Formula & Symmetry & Method & Vibrational entropy (50 K) [J/(mol K)] & Vibrational entropy (100 K) [J/(mol K)] & Vibrational entropy (200 K) [J/(mol K)] & Vibrational entropy (298 K) [J/(mol K)] & Vibrational entropy (600 K) [J/(mol K)] & Vibrational entropy (1000 K) [J/(mol K)] \\
\hline
orthorhombic Sr$_2$CaS$_3$ & #71 & r2SCAN+rVV10 & 14.4 & 57.6 & 136.2 & 190.2 & 291.0 & 367.2 \\
orthorhombic RbSm$_2$CuSe$_4$ & #63 & r2SCAN+rVV10 & 48.8 & 133.6 & 253.6 & 329.6 & 466.4 & 568.0 \\
V3GeC & Cmcm & r2SCAN meta-GGA & 4.0 & 22.0 & 67.0 & 104.0 & 181.5 & 243.0 \\
SrCaYBiO6 & P-1 & r2SCAN meta-GGA & 17 & 63 & 157 & 233 & 390 & 513 \\